Simulation summary

| Crystal | Symmetry | Functional | Result |
|---|---|---|---|
| rhombohedral Sn₂HfSe₆ | R3̄ | HSE06+D3 | unit-cell volume (hexagonal axes) 722.9 Å³; number of formula units Z 3 |
| monoclinic SnGeSi₁₀ | Pm | PET-MAD-S 1.6 (machine-learned potential) | unit-cell volume 256.9 Å³; number of atoms in the cell 12; volume per atom 21.41 Å³ |
| rhombohedral SnPb₃Se₂Te₂ | R3m | PET-MAD-S 1.6 (machine-learned potential) | unit-cell volume (hexagonal axes, Z = 3) 764.2 Å³ |
| rhombohedral Mo₂TiSi₂C₅ | R3m | PBE | unit-cell volume (hexagonal axes) 357.5 Å³; number of atoms in the cell 30 |
| monoclinic NbNiO₄ | C2/m | r2SCAN+rVV10 | unit-cell volume 284.0 Å³; number of formula units Z 4 |
| quaternary Heusler SnNiCoMn | F4̄3m | HISS | unit-cell volume 226.5 Å³; number of atoms in the cell 16; volume per atom 14.15 Å³ |
| triclinic Zn₈N₈H₁₆ClF₇ | P1 | r2SCAN | unit-cell volume (40 atoms) 503.6 Å³; volume per atom 12.59 Å³ |
| HgSO4 | Pmn21 | vdW-DF2 | unit-cell volume (12 atoms) 168.8 Å³ |
| tetragonal Zr₂Y₁₇N₂₁ | P4/mmm | r2SCAN | unit-cell volume 587.2 Å³; number of atoms in the cell 40 |
| orthorhombic Sn₂SiGe₂ | Imm2 | HSE06 | unit-cell volume 535.5 Å³; number of atoms in the cell 20 |
| cubic CoRhMnSi | F4̄3m | PET-OMat-S (machine-learned potential) | unit-cell volume (Z = 4) 198.1 Å³ |
| tetragonal Ga₄BeCuIr₆ | P4mm | r2SCAN | unit-cell volume 158.2 Å³; number of formula units Z 1 |
| tetragonal CuBa₂N₂ | I4/mmm | r2SCAN | unit-cell volume (10 atoms) 215.1 Å³ |
| In5BP4Sb2 | Cm | r2SCAN | unit-cell volume 618.9 Å³; number of atoms in the cell 24 |
| orthorhombic TeO₂ (tellurium dioxide) | Pbcn | r2SCAN | unit-cell volume (Z = 4) 213.6 Å³; volume per atom 17.80 Å³ |
| tetragonal NbTaAl₂O₈ | I4̄ | MACE-MPA-0 (machine-learned potential) | unit-cell volume 240.6 Å³; number of formula units Z 2 |